DFT results

Formula; Space group; Method; Theoretical Eg [eV]
monoclinic Tl₃AgTe₂; P2₁/c, monoclinic; HSE06; 0.90